| Compound | Space group | Case | Functional | Electronic heat capacity coefficient γ [mJ/(mol K²)] |
|---|---|---|---|---|
| ZrRuZnIn | F-43m | on the lattice of ZrCoZnIn | PBEsol+DMFT | 8.640 |